crystal	space group	functional	result
Rb2VBr2Cl4	I4/mmm	r2SCAN+U+rVV10	unit-cell volume 500.6 Å³; number of formula units Z 2
Cs$_{3}$NaAu$_{2}$As$_{2}$	Pm	r2SCAN	unit-cell volume (8 atoms) 278.9 Å³
L12 AlCu$_{3}$	-	SevenNet-l3i5 (machine-learned potential)	unit-cell volume 49.82 Å³; number of formula units Z 1; volume per atom 12.46 Å³
Ga3AlSb3N	Pmm2	OFR2	unit-cell volume 181.5 Å³; number of atoms in the cell 8
calcium zirconium oxide	I4/mcm	rigid-ion Morse (force field)	unit-cell volume 267.0 Å³; number of atoms in the cell 20
VAu	P2$_{1}$/m	HSE12+SOC	unit-cell volume (Z = 2) 60.91 Å³; volume per atom 15.23 Å³
Be3O(CN2)2	I-4m2	r2SCAN	unit-cell volume 175.0 Å³; number of formula units Z 2
RhMnS$_{4}$	P2$_{1}$/c	PBEsol	unit-cell volume (12 atoms) 166.0 Å³
CsLiBe$_{2}$I$_{3}$Cl$_{3}$	P1	r2SCAN+rVV10	unit-cell volume 301.5 Å³; number of atoms in the cell 10
MgBeWMoN$_{4}$	R3m	r2SCAN	unit-cell volume (hexagonal axes) 223.4 Å³; number of formula units Z 3
rubidium aluminate	I-42d	PBEsol	unit-cell volume (16 atoms) 245.6 Å³
WPd$_{2}$	Immm	r2SCAN+rVV10+SOC	unit-cell volume 88.10 Å³; number of atoms in the cell 6; volume per atom 14.68 Å³
SrCaSTe	R3m	MACE-MPA-0 (machine-learned potential)	unit-cell volume (hexagonal axes, 12 atoms) 361.8 Å³
LaPd$_{2}$Cd	R-3m	r2SCAN	unit-cell volume (hexagonal axes) 265.3 Å³; number of atoms in the cell 12
zinc-blende ZnSe	F-43m	PBEsol+D3(BJ)	unit-cell volume 178.2 Å³; number of atoms in the cell 8
Sn6CO	P312	r2SCAN	unit-cell volume (8 atoms) 174.0 Å³; volume per atom 21.75 Å³